DFT results

At the PET-OMat-S (machine-learned potential) level, MnTa3 (space group #65) shows a cell volume (8 atoms) of 131.7 Å³.
According to r2SCAN+U, CoSr3O4Cl (space group #99) has a cell volume V of 156.9 Å³, a number of formula units Z of 1 and a volume per atom of 17.43 Å³.
At the r2SCAN meta-GGA level, W2KN4 (space group #25) shows a conventional cell volume of 208.5 Å³ and a number of formula units Z of 2.
At the DFT (PBEsol) level, Al2Co (space group #225) shows a unit cell volume of 176.1 Å³ and a number of atoms in the cell of 12.
According to MACE-MPA-0 (machine-learned potential), Fe2Ba3O5Se (space group #123) has a volume of the conventional unit cell (Z = 1) of 195.0 Å³.
At the PBE+D3(BJ) level, PtTaSe4 (space group #10) shows a volume of the unit cell of 130.4 Å³ and a number of atoms in the cell of 6.
At the SevenNet-0 (machine-learned potential) level, Cu2SrF6 (space group #12) shows a unit-cell volume of 274.3 Å³ and a number of atoms in the cell of 18.
According to r2SCAN meta-GGA, ZnTe (space group #216) has a unit cell volume of 228.5 Å³ and a number of atoms in the cell of 8.
At the r2SCAN meta-GGA level, Fe9Sn (space group C2/m) shows a volume of the unit cell of 1005 Å³ and a number of atoms in the cell of 80.
At the DFT (PBEsol) level, Sn2Si3 (space group #8) shows a unit cell volume of 506.2 Å³ and a number of formula units Z of 4.
According to DFT-LDA, AgPt6Sb (space group #225) has a cell volume V (32 atoms) of 497.6 Å³ and a volume per atom of 15.55 Å³.
At the r2SCAN meta-GGA level, CdMgSi2As4 (space group #42) shows a cell volume of 755.4 Å³ and a number of atoms in the cell of 32.
At the r2SCAN+rVV10 level, AlIrRuTi (space group #216) shows a volume of the conventional unit cell (Z = 4) of 222.0 Å³ and a volume per atom of 13.87 Å³.
According to DFT (PBEsol), Cu5Ni (space group #10) has a unit-cell volume of 66.68 Å³ and a number of formula units Z of 1.
At the r2SCAN+rVV10 level, Mg2AgGeTe4 (space group #121) shows a unit-cell volume (Z = 2) of 524.6 Å³ and a volume per atom of 32.79 Å³.
According to DFT (PBEsol), Pb4S3Se (space group #47) has a cell volume V (8 atoms) of 211.1 Å³ and a volume per atom of 26.39 Å³.
At the r2SCAN+U level, Ti5Sr4Si4O22 (space group #12) shows a unit-cell volume (Z = 2) of 852.6 Å³.
According to r2SCAN meta-GGA, Sn4In17Mg4Y5N30 (space group #143) has a volume of the unit cell of 915.6 Å³ and a number of atoms in the cell of 60.
At the r2SCAN+rVV10 level, Hf4C3O (space group #65) shows a conventional cell volume (16 atoms) of 195.5 Å³.
According to r2SCAN meta-GGA, Ru2ScSr3O9 (space group #164) has a unit-cell volume of 188.1 Å³, a number of atoms in the cell of 15 and a volume per atom of 12.54 Å³.
According to r2SCAN meta-GGA, NaAgBeSiS4 (space group I-4) has a cell volume V (Z = 2) of 313.9 Å³.
At the SG4 level, Hg3MgSSe3 (space group #156) shows a cell volume V (8 atoms) of 219.0 Å³ and a volume per atom of 27.37 Å³.
According to DFT (PBEsol), Bi3Nb4Sc4As (space group #38) has a cell volume V of 496.9 Å³ and a number of formula units Z of 2.
At the r2SCANh level, TiPtO4 (space group #65) shows a conventional cell volume (12 atoms) of 126.6 Å³.
At the PET-OMat-S (machine-learned potential) level, VMo3 (space group Fm-3m) shows a unit-cell volume of 242.4 Å³ and a number of formula units Z of 4.
According to PET-OMat-S (machine-learned potential), Ga7NP3As3 (space group #160) has a conventional cell volume (hexagonal axes) of 872.1 Å³ and a number of atoms in the cell of 42.
At the r2SCAN+rVV10 level, In2Ge3Sb2 (space group #44) shows a cell volume V (Z = 20) of 4098 Å³.
At the DFT (PBE) level, MgSnSeTe (space group Ima2) shows a volume of the conventional unit cell of 453.9 Å³ and a number of formula units Z of 4.
At the PET-OMat-S (machine-learned potential) level, AlNb (space group #65) shows a volume of the conventional unit cell of 203.6 Å³ and a number of atoms in the cell of 12.
According to r2SCAN meta-GGA, Zr2Sb (space group #139) has a conventional cell volume of 272.3 Å³ and a number of formula units Z of 4.
According to MACE-MPA-0 (machine-learned potential), WVO5 (space group #15) (remark: doubtful: it relaxed to a cell whose proportions differ from the given one's by over 8%) has a cell volume of 438.5 Å³, a number of atoms in the cell of 28 and a volume per atom of 15.66 Å³.
According to r2SCAN+D3(BJ), LiAgAl2S4 (space group I-4) has a volume of the unit cell of 322.4 Å³ and a number of formula units Z of 2.